orthorhombic Ba4AgAu3 (space group Pmm2, #25); r2SCAN; shear modulus G 12.6 GPa; E-modulus 33.1 GPa; Poisson coefficient 0.32; density ρ 7.56 g/cm3; bulk modulus −V(∂P/∂V) 30.2 GPa; A^U 0.42
pyrochlore Y2Os2O7; HSE06 (remark: the magnetic order is undecided); max. atomic moment 1.05 μ_B; spontaneous magnetization 0.00 T; energy change from FM to the most stable non-FM ordering -87.4 meV per magnetic atom
C (space group Fd-3m), S migration by the vacancy mechanism, diamond-cubic, on C's site, paired with a vacancy of C, charge 0; HSE06 (remark: The program warned of excitonic_instability at the lowest form or on the highest hop, so an electronic state may not be the lowest); three-dimensional migration energy 8.18 eV; energy of the highest-lying transition state in which the impurity atom moves 8.18 eV
orthorhombic BaCe2CoN4 (space group Cmcm, #63); r2SCAN shifted to the HSE06 gap; refractive index along the a axis at 589 nm 3.87; refractive index for 589 nm light polarised parallel to the b-axis 3.42; n_c(589 nm) 4.17